Compound, Space group, Method, Result
WTi3O8, Cmmm, MACE-MPA-0 (machine-learned potential), unit cell volume 266.9 Å³; number of formula units Z 2
Si2As2O7, P-1, r2SCAN+rVV10, cell volume V (44 atoms) 628.3 Å³; volume per atom 14.28 Å³
CdPSeO2, C2/m, r2SCAN+D3(BJ), cell volume V (Z = 4) 366.5 Å³; volume per atom 18.32 Å³
InAl2BAs4, P3m1, DFT (PBEsol), conventional cell volume 174.7 Å³; number of atoms in the cell 8
Nb3Mo3SnGe, R3, WC, "volume of the conventional unit cell (hexagonal axes, 24 atoms) 398.5 Å³"
Ba₂Ge, P4/nmm, DFT (r2SCAN), unit-cell volume (6 atoms) 241.0 Å³
Sn₄C₃Ge, P-43m, DFT (LDA), unit cell volume 145.9 Å³; number of formula units Z 1; volume per atom 18.24 Å³
Ta₃Al, Cmcm, SevenNet-l3i5 (machine-learned potential), conventional cell volume 280.9 Å³; number of atoms in the cell 16
BaCa₃Al₈, P3m1, OFR2, unit cell volume 263.9 Å³; number of atoms in the cell 12
Rb2YbTe2, Ibam, r2SCAN+rVV10, volume of the unit cell (Z = 4) 892.6 Å³; volume per atom 44.63 Å³
Ca2AgSn, P4/mmm, r2SCAN+SOC, volume of the conventional unit cell (4 atoms) 105.7 Å³
Pb₃GeO₈, P2, MACE-MPA-0 (machine-learned potential), volume of the conventional unit cell (12 atoms) 157.0 Å³; volume per atom 13.08 Å³
Sn₃S₂Se, P-3m1, DFT (PBE), unit cell volume 155.0 Å³; number of formula units Z 1
Y2Mo4O15, P21/c, hybrid DFT (HSE06), conventional cell volume (42 atoms) 681.2 Å³
Pb₆Se₅Te, C2/m, DFT (r2SCAN), volume of the conventional unit cell 729.0 Å³; number of formula units Z 2
Pr₂SeS₂, I-42d, r2SCAN+rVV10, volume of the unit cell (80 atoms) 2006 Å³
C5A3 (Ca₅Al₆O₁₄), -, DFT (r2SCAN), unit cell volume 1272 Å³; number of atoms in the cell 100
Ni₅V₂O₈(OH)₄, C2/m, r2SCAN+U, cell volume 434.2 Å³; number of formula units Z 2
Hg₂Cd₂SeTe₃, Amm2, DFT (r2SCAN), unit-cell volume (16 atoms) 540.7 Å³
HgSb₄S₈, C2/c, vdW-DF2, conventional cell volume (104 atoms) 3004 Å³; volume per atom 28.88 Å³
TiCoGe, P-62m, DFT (LDA), volume of the conventional unit cell (Z = 3) 117.2 Å³; volume per atom 13.02 Å³
Ba8Cd3Cu3Zn2, P1, DFT (PBEsol), unit cell volume (16 atoms) 545.8 Å³
zircon DyVO₄, -, PBE+U, unit cell volume (Z = 4) 330.0 Å³
HgZn₄SSe₄, R3m, Stillinger-Weber (force field), volume of the unit cell (hexagonal axes) 695.6 Å³; number of atoms in the cell 30